{"formula": "Gd3Pt", "sg": "Pnma", "xc": "DFT (r2SCAN)", "unit cell volume (Z = 4) [Å³]": 462.6, "volume per atom [Å³]": 28.91}
{"formula": "Ir2Be2Al", "sg": "P4/mbm", "xc": "DFT (r2SCAN)", "cell volume (Z = 2) [Å³]": 113.7}
{"formula": "CaAs2O6", "sg": "P-31m", "xc": "PBE0", "cell volume [Å³]": 103.1, "number of formula units Z": 1}
{"formula": "ZrW2C2", "sg": "Immm", "xc": "PET-MAD-S 1.6 (machine-learned potential)", "unit cell volume (Z = 2) [Å³]": 128.8}
{"formula": "CaSrZrSnO6", "sg": "P4/mmm", "xc": "DFT (PBE)", "conventional cell volume [Å³]": 282.4, "number of formula units Z": 2}
{"formula": "Nb2AuC", "sg": "P63/mmc", "xc": "MS-PBEl", "volume of the unit cell [Å³]": 118.4, "number of atoms in the cell": 8}
{"formula": "Bi2ScAlO6", "sg": "P-6m2", "xc": "AM05", "conventional cell volume (10 atoms) [Å³]": 139.2, "volume per atom [Å³]": 13.92}
{"formula": "MoRhCu", "sg": "Imm2", "xc": "r2SCAN-L", "unit-cell volume (Z = 2) [Å³]": 83.06}
{"formula": "Ta4AlGe", "sg": "I422", "xc": "SCAN+rVV10", "unit cell volume [Å³]": 197.8, "number of formula units Z": 2}
{"formula": "CoAsS", "sg": "P2/m", "xc": "PET-OMat-S (machine-learned potential)", "volume of the conventional unit cell [Å³]": 91.15, "number of atoms in the cell": 6, "volume per atom [Å³]": 15.19}
{"formula": "Ge8Si15CS48", "sg": "P1", "xc": "r2SCANh", "unit cell volume [Å³]": 1616, "number of formula units Z": 1, "volume per atom [Å³]": 22.45}
{"formula": "TaWReAsP2", "sg": "Cm", "xc": "DFT (LDA)", "volume of the unit cell (Z = 4) [Å³]": 353.6, "volume per atom [Å³]": 14.73}
{"formula": "BaZrO3", "sg": "I4/mcm", "xc": "rigid-ion Morse (force field)", "remark": "doubtful", "cell volume V [Å³]": 295.6, "number of atoms in the cell": 20, "volume per atom [Å³]": 14.78}
{"formula": "Mg3Zn8GaTe12", "sg": "P1", "xc": "HSEsol", "volume of the unit cell (Z = 2) [Å³]": 1410}
{"formula": "Pb6S3SeTe2", "sg": "C2/m", "xc": "DFT (LDA)", "unit-cell volume [Å³]": 667.0, "number of atoms in the cell": 24}
{"formula": "RbNaSe", "sg": "P4/nmm", "xc": "MACE-MPA-0 (machine-learned potential)", "conventional cell volume (Z = 2) [Å³]": 190.7}
{"formula": "Na3LaO3", "sg": "Pm-3m", "xc": "hybrid DFT (HSE06)", "unit cell volume (Z = 1) [Å³]": 114.7, "volume per atom [Å³]": 16.38}
{"formula": "HfZrN2", "sg": "C2/m", "xc": "DFT (PBEsol)", "cell volume [Å³]": 185.1, "number of atoms in the cell": 16}
{"formula": "ZrNbCSi", "sg": "R3m", "xc": "DFT (PBEsol)", "volume of the conventional unit cell (hexagonal axes) [Å³]": 176.9, "number of atoms in the cell": 12}
{"formula": "YAu3", "sg": "Pmmn", "xc": "r2SCANh", "unit cell volume [Å³]": 158.9, "number of formula units Z": 2}
{"formula": "Pb3CdS4", "sg": "Pmm2", "xc": "DFT (PBEsol)", "unit cell volume [Å³]": 197.1, "number of formula units Z": 1}
{"formula": "AlGa3N4", "sg": "Cm", "xc": "GFN1-xTB (tight binding)", "unit-cell volume [Å³]": 204.8, "number of atoms in the cell": 16, "volume per atom [Å³]": 12.80}
{"formula": "KNa2Co2O4", "sg": "Fdd2", "xc": "PBE+U", "cell volume [Å³]": 1020, "number of formula units Z": 8}
{"formula": "NbC", "sg": "P63/mmc", "xc": "DFT (r2SCAN)", "volume of the unit cell (Z = 6) [Å³]": 134.8, "volume per atom [Å³]": 11.23}
{"formula": "HfAgPtZn", "sg": "I-4m2", "xc": "HISS+SOC", "volume of the unit cell [Å³]": 133.8, "number of atoms in the cell": 8}
{"formula": "Ca2Ti2SnO8", "sg": "C2/m", "xc": "LC-ωPBE", "unit cell volume [Å³]": 332.1, "number of atoms in the cell": 26, "volume per atom [Å³]": 12.77}
{"formula": "Mn4TaS8", "sg": "R-3m", "xc": "DFT (PBEsol)", "unit cell volume (hexagonal axes) [Å³]": 679.8, "number of atoms in the cell": 39}
{"formula": "HfZrSnSe6", "sg": "R3", "xc": "r2SCAN+D3(BJ)", "unit cell volume (hexagonal axes, Z = 3) [Å³]": 702.0}
{"formula": "Zn4TeSeCl4", "sg": "C2/m", "xc": "r2SCAN+rVV10", "volume of the conventional unit cell [Å³]": 441.9, "number of formula units Z": 2}
{"formula": "CoC4N2H4Br2", "sg": "Cmmm", "xc": "r2SCAN+rVV10", "volume of the unit cell (26 atoms) [Å³]": 318.7}
{"formula": "Ti4GaB2", "sg": "Cmcm", "xc": "DFT (r2SCAN)", "volume of the conventional unit cell [Å³]": 395.4, "number of formula units Z": 4, "volume per atom [Å³]": 14.12}
{"formula": "MoIn4", "sg": "Im-3m", "xc": "MACE-MPA-0 (machine-learned potential)", "unit cell volume [Å³]": 256.2, "number of formula units Z": 2}